Calculated properties

When TaNbCN in R-3m is calculated with PBEsol, the cell volume (hexagonal axes) is 260.0 Å³, the number of formula units Z is 6 and the volume per atom is 10.83 Å³.
We ran r²SCAN+rVV10 on Cs7S4I8 in C222 and found that its cell volume (Z = 4) is 3351 Å³.
We ran r²SCAN on Na3RbAg2Bi2 in Pm and found that its cell volume is 246.6 Å³ and its number of formula units Z is 1.
When Zn2TiSnO6 in C2/m is calculated with RPBE+U, the cell volume is 260.3 Å³ and the number of atoms in the cell is 20.